Simulation summary

When a Sb-for-W substitution in 2H-WSe₂ is calculated with HSE06 hybrid DFT, the zero-phonon transition energy for electron capture by the q = 0 defect is 0.97 eV, the E_rel (e⁻ capture at q = 0) is 0.05 eV, the free-to-bound emission peak (radiative electron capture, initial q = 0) is 0.92 eV and the full width at half maximum of the emission band at 300 K for electron capture at charge 0 is 0.12 eV.

We ran r2SCAN with HSE06 band edges on a Ga-for-Ge substitution in cristobalite-type GeO₂ in No. 92 and found that its zero-phonon transition energy for electron capture by the q = 0 defect is 3.06 eV, its E_rel (e⁻ capture at q = 0) is 1.24 eV, its average phonon energy ⟨ħω⟩ for electron trapping at a defect of charge 0 is 57 meV, its lower bound on the Huang–Rhys factor S for electron capture in charge state 0 is 21.6, its classical barrier height Eb for radiationless electron capture at defect charge 0 is 0.67 eV and its free-to-bound emission peak (radiative electron capture, initial q = 0) is 1.82 eV.